Simulation summary

NiCo₂Ge₂ (P4/mbm, #127), at 5 GPa; SG4; average DOS within approximately ±0.2 eV of the Fermi level 0.686 states/eV per atom
Cd2SnSiN4 (I-4); PET-OMAD-S (machine-learned potential); elastic stiffness constant C44 85.27 GPa; ν (Hill average) 0.320; longitudinal wave velocity of the polycrystalline aggregate 5.902 km s⁻¹; transverse elastic wave velocity in the polycrystal 3.038 km s⁻¹; Debye temperature from elastic wave velocities 425.1 K